According to HSE06 + SOC, Cu2SiSe3 (space group Cmc21, No. 36) has a undoped Seebeck coefficient (900 K) of -365 μV/K.

At the r2SCAN meta-GGA level, Cu2HgSnTeS3 (space group Cm, No. 8) shows a vibrational free energy (50 K) of 28 meV/atom, a vibrational free energy (100 K) of 22 meV/atom, a vibrational free energy (200 K) of -2 meV/atom, a vibrational free energy (298 K) of -37 meV/atom, a vibrational free energy (600 K) of -186 meV/atom and a vibrational free energy (1000 K) of -444 meV/atom.

At the r2SCAN meta-GGA level, VGa12Al6 (space group R-3) shows a plasma frequency of 4.31 eV, a rms Fermi velocity of 7.02 ×10⁵ m/s, a resistivity times mean free path of 19.6 ×10⁻¹⁶ Ω m², a lowest plasma frequency of 4.28 eV, a highest plasma frequency of 4.36 eV and a resistivity times mean free path along best axis of 19.2 ×10⁻¹⁶ Ω m².

According to r2SCAN meta-GGA, Ni6AlAs (space group P4/mmm, No. 123) has a states at the Fermi level per eV per atom of its element (Ni 3d) of 0.72, a states at the Fermi level per eV per atom of its element (Al 3p) of 0.050, a states at the Fermi level per eV per atom of its element (As 4s) of 0.002 and a states at the Fermi level per eV per atom of its element (As 4p) of 0.13.

At the r2SCAN meta-GGA level, Li2Ba2NpS5 (space group C2/m) shows an electron density of states mass of 10 m_e, an effective density of conduction states at 300 K of 8e+20 per cm³, a distance to the next conduction band of its spin of 0.03 eV, a hole mass of 5.8 m_e, a hole density of states mass of 6.0 m_e and an effective density of valence states at 300 K of 3.7e+20 per cm³.

According to r2SCAN meta-GGA, LaRh4O8 (space group R-3m) has a plasma frequency of 0.64 eV, a rms Fermi velocity of 1.54 ×10⁵ m/s, a resistivity times mean free path of 203 ×10⁻¹⁶ Ω m², a lowest plasma frequency of 0.08 eV, a highest plasma frequency of 0.78 eV and a resistivity times mean free path along best axis of 137 ×10⁻¹⁶ Ω m².

According to HSEsol, CaMg5Cu2(0 1 0) surface (space group Immm, No. 71) (8.2 Å slab) (remark: doubtful) has a density of states within about 0.2 eV of the Fermi level of 0.478 states/eV per atom.

At the r2SCAN meta-GGA level, ZnBeSe2 (space group Pmc21, No. 26) shows a mean Bader basin volume (Zn) of 14.2 Å³, a mean Bader basin volume (Be) of 2.4 Å³ and a mean Bader basin volume (Se) of 31.4 Å³.

At the r2SCAN meta-GGA level, LiRhIn2 (space group Fm-3m, No. 225) shows a lowest optical phonon at the zone centre (negative if imaginary) of 138.5 cm⁻¹ and an electrons' mean free path at 300 K of 11.41 nm.

At the DFT (PBEsol) level, CsKAuP (space group P21/m, No. 11) (remark: doubtful) shows a mean electronic relative permittivity of 7.292 and a long-wavelength refractive index (mean over directions) of 2.700.

According to r2SCAN with HSE06 band edges, Cl_O in BaGa(BO3)F2 (space group P63/m, No. 176) (in the growth limit that most favours this defect) has a formation energy with Fermi level at valence band top (charge 0) of 5.31 eV and a formation energy with Fermi level at valence band top (charge -1) of 10.48 eV.

According to rVV10, Hf3SnS8 (space group P-3m1, No. 164) has a density of states within about 0.4 eV of the Fermi level of 0.150 states/eV per atom and an energy of mixing from HfS2 and SnS2 in the P-3m1 structure of 43.84 meV/atom.

According to HSE06 hybrid DFT, Te_i in AgCuAl2Te4 (space group I-42m, No. 121) has a transition level above valence band (+1/0) of 0.39 eV and a transition level below conduction band (+1/0) of 1.10 eV.

According to r2SCAN meta-GGA, Pu2O2Te (space group I4/mmm, No. 139) has a site moments (Pu) of 4.35 μB, a site moments (O) of -0.04 μB and a site moments (Te) of -0.08 μB.

According to r2SCAN+U, Nd3Ti4O12 (space group Pnma) has an electrons per atom (filled shells, Nd 5d) of 1.2, a band centre from the valence band top (filled shells, Nd 5d) of -5.27 eV, an electrons per atom (filled shells, Ti 3d) of 2.0, a band centre from the valence band top (filled shells, Ti 3d) of -5.24 eV, an electrons per atom (filled shells, O 2p) of 4.9 and a band centre from the valence band top (filled shells, O 2p) of -4.68 eV.

According to r2SCAN meta-GGA, melt-quenched amorphous Al13Ir13N33W41 (remark: a learned potential made the glass; this method failed its lab check) has a total thermal conductivity at 300 K of 2.65 W/(m K), an electronic thermal conductivity at 300 K of 2.19 W/(m K) and a vibrational thermal conductivity at 300 K of 0.46 W/(m K).